Task: estimate the r²SCAN+rVV10 result for Sr3Pd2As3 (Cmcm).
Answer: distance to the convex hull 25 meV/atom, cohesive energy Ec 4.10 eV per atom, density of states at the Fermi level 0.27 per eV per atom, bare Sommerfeld coefficient 5.12 mJ/(mol K²) and ρ 5.99 g/cm3

Q: What does r²SCAN give for Hf3TiFe8 (R3m)?
A: The distance to the convex hull is 1 meV/atom, the cohesive energy Ec is 5.34 eV per atom, the density of states at the Fermi level is 0.53 per eV per atom, the bare Sommerfeld coefficient is 14.9 mJ/(mol K²), the ρ is 10.04 g/cm3 and the SOC-corrected formation energy is -0.250 eV per atom.

Q: What does r²SCAN give for YbAc2Mg (Fm-3m)?
A: The distance to the convex hull is 0.0 meV/atom, the cohesive energy Ec is 2.76 eV per atom, the density of states at the Fermi level is 0.73 per eV per atom, the bare Sommerfeld coefficient is 6.88 mJ/(mol K²), the ρ is 7.26 g/cm3 and the SOC-corrected formation energy is -0.060 eV per atom.

Task: estimate the r²SCAN result for Y5NpN6 (C2/m).
Answer: distance to the convex hull 0.0 meV/atom, cohesive energy Ec 6.38 eV per atom, density of states at the Fermi level 0.18 per eV per atom, bare Sommerfeld coefficient 5.2 mJ/(mol K²), ρ 7.21 g/cm3 and SOC-corrected formation energy -1.907 eV per atom

Task: estimate the r²SCAN result for ordered NiPdSn0.5Si0.5 (P4mm).
Answer: distance to the convex hull 69 meV/atom, cohesive energy Ec 4.70 eV per atom, density of states at the Fermi level 0.19 per eV per atom, bare Sommerfeld coefficient 1.35 mJ/(mol K²), ρ 9.26 g/cm3 and SOC-corrected formation energy -0.456 eV per atom

Q: What does r²SCAN give for La6ZnIn (I4/mmm)?
A: The distance to the convex hull is 28 meV/atom, the cohesive energy Ec is 3.69 eV per atom, the density of states at the Fermi level is 0.78 per eV per atom, the bare Sommerfeld coefficient is 14.72 mJ/(mol K²) and the ρ is 6.17 g/cm3.

Q: What does r²SCAN give for V12MnSn3 (Pmmm)?
A: The distance to the convex hull is 53 meV/atom, the cohesive energy Ec is 4.40 eV per atom, the density of states at the Fermi level is 0.84 per eV per atom, the bare Sommerfeld coefficient is 31.5 mJ/(mol K²), the ρ is 7.28 g/cm3 and the SOC-corrected formation energy is -0.086 eV per atom.

Task: estimate the r²SCAN result for ScIn (P4/mmm).
Answer: distance to the convex hull 0.0 meV/atom, cohesive energy Ec 3.77 eV per atom, density of states at the Fermi level 0.54 per eV per atom, bare Sommerfeld coefficient 2.54 mJ/(mol K²) and ρ 5.96 g/cm3

Q: What does r²SCAN give for LaCu3In2 (Cmmm)?
A: The distance to the convex hull is 28 meV/atom, the cohesive energy Ec is 3.71 eV per atom, the density of states at the Fermi level is 0.43 per eV per atom, the bare Sommerfeld coefficient is 6.00 mJ/(mol K²) and the ρ is 8.04 g/cm3.

Task: estimate the r²SCAN result for TiMnPd2 (I4/mmm).
Answer: distance to the convex hull 18 meV/atom, cohesive energy Ec 4.56 eV per atom, density of states at the Fermi level 0.41 per eV per atom, bare Sommerfeld coefficient 3.88 mJ/(mol K²) and ρ 8.72 g/cm3

Q: What does r²SCAN give for V4AlSnC2 (P-6m2)?
A: The distance to the convex hull is 53 meV/atom, the cohesive energy Ec is 5.55 eV per atom, the density of states at the Fermi level is 0.51 per eV per atom, the bare Sommerfeld coefficient is 9.68 mJ/(mol K²), the ρ is 6.16 g/cm3 and the SOC-corrected formation energy is -0.456 eV per atom.

Task: estimate the r²SCAN result for Ca4RhAu (P4/mmm).
Answer: distance to the convex hull 67 meV/atom, cohesive energy Ec 3.32 eV per atom, density of states at the Fermi level 0.33 per eV per atom, bare Sommerfeld coefficient 4.62 mJ/(mol K²), ρ 4.42 g/cm3 and SOC-corrected formation energy -0.458 eV per atom